Simulation summary

Bi2 Ni1 Se5 Sr1 (space group P21/c) by r2SCAN => enthalpy of formation -0.78 eV per atom